Calculated properties

## monoclinic C₁₁H₁₀Br₂N₄ in C2/c, #15
r2SCAN+rVV10 results
mean electron effective mass: 7.10 m_e

## orthorhombic RbSrMoF₆ in Imma, #74
r2SCAN+U results
mean electron effective mass: 1.30 m_e